Within r2SCAN, Sr4ThRu3O12 (P21/c, monoclinic) is found to have a cell volume of 537.6 Å³ and a number of formula units Z of 2.

CoAsS (Pca21, orthorhombic) was studied in r2SCAN, where its unit cell volume (Z = 4) equals 172.0 Å³ and its volume per atom equals 14.33 Å³.